IrCo8 (space group I4/mmm) by r2SCAN-L => magnetic moment 14.20 μB per formula unit